DFT results

- Al3Cu2NiZr2Hf (Amm2): DFT-r2SCAN 5d orbital population per Hf atom (occupied states) 3.1, occupied Hf 5d band centre relative to EF -2.14 eV, 4d orbital population per Zr atom (occupied states) 3.1, occupied Zr 4d band centre relative to EF -1.96 eV, 3d orbital population per Ni atom (occupied states) 8.8, occupied Ni 3d band centre relative to EF -2.42 eV
- TaSe2 (Fmm2): r2SCAN+rVV10 convex hull distance ΔE_hull 0.0 meV atom⁻¹, ρ 8.29 g/cm^3, formation energy with SOC -0.935 eV per atom [experiment: TaSe2 (2H, P63/mmc): density = 8.669 g/cm³]
- Cr2As (P4/nmm): DFT-r2SCAN 1D u_rms(Cr) at 298 K 0.089 angstrom, 1D u_rms(As) at 298 K 0.080 angstrom
- amorphous As27Te29S27Se17: r2SCAN+rVV10 (remark: a learned potential made the glass) mass density 4.400 g/cm^3, elastic modulus 16.451 GPa, mean coordination 2.313, bond length (mean) 2.462 angstrom, formation energy 0.013 eV per atom
- PdO2F2 (P-1): B3LYP calculated largest energy gap near the Fermi level 2.485 eV, calculated HOMO-LUMO gap 2.485 eV
- CaSiGeO5 (C2/c): AM05 (remark: doubtful) harmonic mean of the directional hole effective masses 2.985 mₑ
- Ca3Zn8In (R3m): DFT-r2SCAN CIELAB lightness L* 91, a* -1, b* (CIELAB color) 0.00, C* value in CIELAB color space 1
- monoclinic 1T'-WTe2: r2SCAN+rVV10 400–700 nm absorption cross section per volume of a sphere in water in the small-particle limit 6.6 μm²/μm³, 700–1350 nm absorption cross section per volume of a sphere in water in the small-particle limit 3.3 μm²/μm³